Computed values

* RbSnH (P21/m): r2SCAN+rVV10 closest Sn–H contact distance 1.81 Å, closest Rb–H contact distance 2.80 Å
* NiTe5 (Cmmm): r2SCAN+rVV10 closest Ni–Te contact distance 2.59 Å, dNN(Te–Te) 2.98 Å
* Ba2Ir4In13 (Cmc21): r²SCAN intensity reflection coefficient at 450 nm 50 %, intensity reflection coefficient at 550 nm 52 %, intensity reflection coefficient at 633 nm 53 %, intensity reflection coefficient at 650 nm 54 %
* Ga3AlP2Sb2 (Pmm2): LDA (remark: doubtful: the gap is so narrow that the bands may be inverted) orientationally averaged effective hole mass (harmonic average) 0.112 mₑ
* Ni2Pd4Au3In3 (P3m1): rSCAN (remark: doubtful: it includes the strain energy of another functional's geometry) formation energy -0.25 eV/atom
* Pr4Si2O7Se3 (I41/amd): r2SCAN shifted to the HSE06 gap (remark: 4f levels left out) threshold energy for direct absorption of 1 per micrometer 3.38 eV, calculated absorption onset relative to the band gap 0.13 eV, threshold energy for direct absorption of 10 per micrometer 3.76 eV, coefficient of direct absorption for 589 nm light 0.00 per μm, ideal solar cell efficiency η (thickness L = 0.5 μm, direct absorption) 1.8 %
* La6Ge3Se14 (P3): r2SCAN+rVV10 shifted to the HSE06 gap long-wavelength limit of the optical refractive index n∞ 2.87, ε_inf 8.22, index of refraction n for 589 nm light 3.20, double refraction at long wavelengths 0.001, birefringence at a wavelength of 589 nm 0.059, threshold energy for direct absorption of 1 per micrometer 1.91 eV
* Mg4YSe5 (I4/mmm): HSE06 (remark: doubtful: it includes the strain energy of another functional's geometry) formation energy -1.47 eV/atom
* MgLa2TiO6 (R-3): HSE06+BSE (remark: doubtful) binding energy of the first direct exciton 0.706 eV, energy of the first bright exciton 4.380 eV, refractive index at 589 nm including excitonic effects 2.280
* C12H19NOZn (P-1): r2SCAN+rVV10 dE_g/dP -47.5 meV/GPa, calculated dE_g/d ln V 0.57 eV, calculated logarithmic volume derivative of the minimum direct bandgap 0.38 eV, modulus of hydrostatic compression 12.0 GPa
* CdCl2(0001) on CrCl3(0001): r2SCAN+rVV10 ideal work of separation (W_sep) 0.175 J/m^2, shortest nearest-neighbor distance across the interface 3.42 Å, interface dipole 0.0132 eV
* Ti12CuIn3 (P4/mmm): r²SCAN formation energy -0.13 eV/atom